According to r2SCAN, CaSn(BO3)2 [R-3] has an E_form of -2.63 eV/atom.